Calculated properties

r²SCAN run on TaNbMoFe (F-43m) finished: energy above the convex hull = 79 meV/atom, cohesive energy E_c = 6.21 eV per atom, N(E_F) = 0.48 per eV per atom, bare linear specific-heat coefficient γ_b = 4.52 mJ/(mol K²), density ρ = 11.37 g/cm^3, formation energy per atom including spin-orbit coupling = -0.045 eV per atom
r²SCAN run on tetragonal V2MoRh (P4/mmm) finished: energy above the convex hull = 46 meV/atom, cohesive energy E_c = 5.36 eV per atom, N(E_F) = 0.91 per eV per atom, bare linear specific-heat coefficient γ_b = 8.56 mJ/(mol K²), density ρ = 8.94 g/cm^3